Calculated properties

Crystal; Symmetry; Theory; Mass density [g/cm³]; Cohesive energy [eV atom⁻¹]
Ag4TeSeS6; Cm; DFT (r2SCAN); 4.94; 2.86